DFT results

formula  space group  case  method  remark  result  experiment
LaYAg2  P4/mmm  -  DFT (r2SCAN)  -  real part of the dielectric function at 633 nm -4.4; ε2 at 633 nm 10  -
KTlGa2Te3  P2/m  -  DFT (r2SCAN)  -  electronic contribution to the dielectric constant from r2SCAN 8.53  -
zirconium sulfide ZrS2  P63mc, No. 186  Tb substituting for Zr (Tb_Zr)  r²SCAN+rVV10 with HSE06 band edges  4f levels left out  (-1/0) level relative to the valence band maximum 0.03 eV; (-1/0) level's depth below the conduction band minimum 1.76 eV  -
BaCaGa4  P6/mmm  spin-orbit: if heavy  isotropic Eliashberg theory in r²SCAN  -  isotropic Migdal–Eliashberg critical temperature 0.6 K  -
EuIrIn4 intermetallic  Cmcm, No. 63  -  DFT (r2SCAN)  -  europium 5d density of states at the Fermi energy per eV per europium atom 0.42; europium 4f density of states at the Fermi energy per eV per europium atom 0.75; iridium 5d density of states at the Fermi energy per eV per iridium atom 0.42; indium 5s density of states at the Fermi energy per eV per indium atom 0.045; indium 5p density of states at the Fermi energy per eV per indium atom 0.28  -
C10H28Cl2N2O2S2  P-1  -  r²SCAN+rVV10  -  2p orbital population per C atom (occupied states) 3.1; C 2p-band center vs. VBM (occupied states) -4.91 eV; 1s orbital population per H atom (occupied states) 0.6; H 1s-band center vs. VBM (occupied states) -5.49 eV; 2p orbital population per O atom (occupied states) 4.9; O 2p-band center vs. VBM (occupied states) -2.82 eV  -
magnesium mercury oxide Mg3Hg2O5  C2/m, No. 12  -  hybrid DFT (HSE06)  -  computed min. direct gap 1.173 eV  -
Ag2 Si1 Te3  Imm2, No. 44  -  r²SCAN+rVV10  -  electric field gradient Vzz at Ag 2.17 ×10²¹ V/m²; Ag-site field-gradient asymmetry parameter 0.89; electric field gradient Vzz at Si -2.78 ×10²¹ V/m²; Si-site field-gradient asymmetry parameter 0.83  -
C18H18Br2N2O2  P-1  -  r²SCAN+rVV10  -  VB1–VB2 splitting 0.03 eV  -
lithium iron bromide Li2FeBr4  Cmmm, No. 65  -  r²SCAN+U  -  magnetization M 0.00 μB/atom  -
silver vanadium selenide AgV4Se8  C2/m, No. 12  -  DFT (r2SCAN)  -  magnetization M 0.00 μB/atom  -
Mn1 O8 P2 Zn2  P21/c, No. 14  -  r²SCAN+U  -  band gap pressure coefficient 15.8 meV/GPa; computed hydrostatic deformation potential of the gap (dE_g/dlnV) -1.13 eV; computed logarithmic volume derivative of the minimum direct bandgap -0.95 eV; logarithmic volume derivative of the magnetic moment 0.02; incompressibility K 71.6 GPa  -
strontium calcium vanadium fluoride SrCa2VF8  P2/m, No. 10  -  hybrid DFT (HSE06)  -  computed lowest direct bandgap 3.62 eV  -
diopside (CaMgSi2O6)  C2/c  -  revPBE+D3  -  B0 112 GPa  bulk modulus 113 GPa (diopside)
As3 Cu1 Te4 Y8  R-3m, No. 166  -  r²SCAN+rVV10  -  E_f -1.53 eV atom⁻¹  -
potassium lanthanum selenide KLaSe2  P63/mmc, No. 194  -  r²SCAN+rVV10  -  electron band mass 0.70 m₀  -
non-crystalline germanium-antimony-tellurium-selenium (12 at.% Ge, 11 at.% Sb, 50 at.% Te and 27 at.% Se)  -  -  r²SCAN+rVV10  a learned potential made the glass  gravimetric density 5.264 g/cm³; elastic modulus 18.961 GPa; mean coordination number (MCN) 2.492; mean bond length ⟨d⟩ 2.661 Å; E_form -0.031 eV atom⁻¹  -
H8 P4 Si1  P21/c, No. 14  -  r²SCAN+rVV10  -  electron effective mass mn* (density of states) 3.5 m₀; conduction band effective density of states Nc at 300 K 1.6e+20 cm⁻³; ΔE to next CB 0.00 eV; effective hole mass 3.4 m₀; valence-band density-of-states effective mass 6.1 m₀; VB effective density of states at 300 K 3.8e+20 cm⁻³  -
Ca3 O6 Te1  R3, No. 146  -  DFT (r2SCAN)  -  mean atomic volume 13.4 Å³/atom  -
Ba1 Ca2 Mg1 O8 Si2  P-3, No. 147  -  DFT (r2SCAN)  -  basal-plane hole effective mass 14 m₀; hole effective mass along the c axis 3.0 m₀  -
P4/mmm MnPt(001) on F-43m InP(110)  -  -  r²SCAN+rVV10 with HSE06 band edges  this method failed a lab check: a barrier's change between two metals on one substrate  ΦBn 0.24 eV; ΦBp 1.15 eV  -
zinc-blende SiGe  F-43m  C on Si's site next to a vacancy of Ge, an ordered alloy  DFT (r2SCAN)  C_Si–v_Ge(-1) can rearrange into a lower defect; C_Si(0) can rearrange into a lower defect; v_Ge(-1) can rearrange into a lower defect  pairing energy for C_Si⁰ + V_Ge⁻¹ ⇌ (C_Si–V_Ge)⁻¹ (positive = bound) 0.43 eV  -
CaTa2O(P4O13)(P2O7)  C2/m  Ti on Ta's site, site 4g at 0 0.24 0  hybrid DFT (HSE06)  further charges may be stable  (-1/0) level relative to the valence band maximum 0.80 eV; (-1/0) level's depth below the conduction band minimum 4.01 eV  -
xenotime-type LuPO4  -  -  DFT (r2SCAN)  -  total (electronic + ionic) dielectric constant 8.7  -
lutetium tantalum oxide Lu3TaO7  C2221, No. 20  positive charge carriers (holes)  HSE06 + spin-orbit coupling  -  thermoelectric power at 900 K and a carrier density of 1e+18 cm⁻³ 760 μV K⁻¹; thermoelectric power at 900 K and a carrier density of 1e+19 cm⁻³ 562 μV K⁻¹; thermoelectric power at 900 K and a carrier density of 1e+20 cm⁻³ 366 μV K⁻¹; thermoelectric power at 900 K and a carrier density of 1e+21 cm⁻³ 185 μV K⁻¹  -
aluminum nitride AlN  -  Li substituting for Al paired with Y substituting for Al (Li_Al–Y_Al)  hybrid DFT (HSE06)  -  (-2/-1) level relative to the valence band maximum 1.92 eV; (-2/-1) level's depth below the conduction band minimum 3.68 eV  -
C2 Ge1 Si1  P-6m2, No. 187  at 1.5 GPa  r²SCAN+D3(BJ)  -  lattice parameter a 3.140 Å; c lattice constant 6.701 Å; volumetric mass density 3.619 g/cm³; average nearest-neighbor distance 1.813 Å; minimum distance from C to its nearest neighbors 1.813 Å; first-shell C bond distance (max.) 1.813 Å  -
scandium hafnium zirconium arsenide ScHfZr2As4  P2/m, No. 10  -  DFT (r2SCAN)  -  ħω_p (intraband, unscreened) 4.90 eV; minimum Drude plasma frequency over polarization directions 4.65 eV; lowest volume plasmon energy Ep 18.56 eV; absorptance averaged over the solar spectrum in the opaque limit 49 %; daylight transmittance of a 10 nm film 41 %; spectral width of the hyperbolic regime 0.00 eV  -
TiO2(112) (I41/amd) on a rhombohedral La4Ti3O12(10-14) substrate  -  -  r²SCAN+rVV10  -  work of separation (WoS) 1.45 J/m2; minimum interfacial distance 1.88 Å; interfacial dipole energy 1.69 eV  -
Co4Pt3 intermetallic  I4/mmm, No. 139  -  DFT (r2SCAN)  -  ħω_p (intraband, unscreened) 6.85 eV; minimum Drude plasma frequency over polarization directions 5.53 eV; lowest volume plasmon energy Ep 23.03 eV; −ε1/ε2 at 633 nm 0.65; absorptance averaged over the solar spectrum in the opaque limit 26 %; daylight transmittance of a 10 nm film 18 %  -
BaLaS2F  P4/nmm  -0.5% biaxial strain in the (100) plane  PET-OMat-S (machine-learned potential)  without LO-TO splitting  highest-frequency Γ mode without LO–TO splitting 356 cm-1  -
bismuth vanadium oxide BiVO4  C2, No. 5  -  r²SCAN shifted to the HSE06 gap  -  direct-transition absorption onset at α = 1 × 10⁴ cm⁻¹ 4.43 eV; computed absorption edge offset above Eg 0.16 eV; direct-transition absorption onset at α = 10 × 10⁴ cm⁻¹ 4.82 eV; 589 nm absorption coefficient due to k-conserving transitions 0.00 per μm; photovoltaic efficiency limit of a 0.5 μm film from direct optical transitions 0.0 %  -